DFT results

MgCu5S3Se3 (No. 156) by PBEsol -> unit cell volume 230.0 Å³, number of atoms in the cell 12